formula; symmetry; functional; remark; highest zone-center phonon [cm⁻¹]
BaSrS2O6; R-3; HISS; without LO-TO splitting; 1041